First-principles data

According to r2SCAN+rVV10, P-4m2 InGaAs2(100) [zincblende (110)] on R3m BaTiO3(11-20) has a work of separation of 1.09 J/m², a shortest distance across of 2.20 Å and an interface dipole of 1.25 eV.
According to r2SCAN+rVV10, P63/mmc VP(10-10) on I41/a SrAu2O4(101) (remark: this method failed a lab check: work of separation) has a work of separation of 2.41 J/m².
At the r2SCAN+rVV10 level, a film of rhombohedral gallium oxide (10-11) on tetragonal tin dioxide (100) shows a work of separation of 1.39 J/m², a shortest distance across of 1.92 Å and an interface dipole of 0.46 eV.
At the r2SCAN+rVV10 level, a film of hexagonal magnesium (0001) on cubic zirconia (111) (remark: this method failed a lab check: work of separation) shows a work of separation of 0.606 J/m².
At the r2SCAN+rVV10 level, Pnnm NiSb2(101) on Fm-3m Cu(111) shows a work of separation of 1.90 J/m², a shortest distance across of 2.46 Å and a contact potential of -0.229 eV.
At the r2SCAN+rVV10 level, I4/mcm Ni2B(101) on Fm-3m Au(110), fit 4 shows a work of separation of 2.88 J/m², a shortest distance across of 2.18 Å and a contact potential of -0.113 eV.
At the r2SCAN+rVV10 level, a film of rhombohedral antimony telluride (0001) on rhombohedral KPrS₂ (0001) shows a work of separation of 0.23 J/m², a shortest distance across of 3.64 Å and an interface dipole of 1.48 eV.
At the r2SCAN+rVV10 level, a film of cubic strontium fluoride (111) on cubic calcium oxide (100) shows a work of separation of 0.625 J/m², a shortest distance across of 2.34 Å and an interface dipole of 0.247 eV.
According to r2SCAN+rVV10, a film of tetragonal zinc phosphide (100) on tetragonal copper gallium diselenide (110) has a work of separation of 1.36 J/m², a shortest distance across of 2.25 Å and an interface dipole of -0.12 eV.
At the r2SCAN+rVV10 level, F-43m CdSe(110) on Pnnm RuSb2(110), fit 2 shows a work of separation of 0.535 J/m², a shortest distance across of 2.68 Å and an interface dipole of 0.506 eV.
According to r2SCAN+rVV10, a film of rhombohedral BiAlO₃ (11-20) on rhombohedral bismuth ferrite (11-20) has a work of separation of 2.49 J/m², a shortest distance across of 1.86 Å and an interface dipole of -0.475 eV.
At the r2SCAN+rVV10 level, a film of cubic V₃Sn (100) on rhombohedral SrZrN₂ (10-14) (remark: this method failed a lab check: work of separation) shows a work of separation of 1.94 J/m².